DFT results

According to GGA-PBEsol, Mg5Ni (space group P4/mmm) has a unit cell volume of 115.9 Å³ and a number of formula units Z of 1.
At the r²SCAN level, Cs9(CN)2Cl7 (space group Cm) shows a unit cell volume (Z = 2) of 1307 Å³.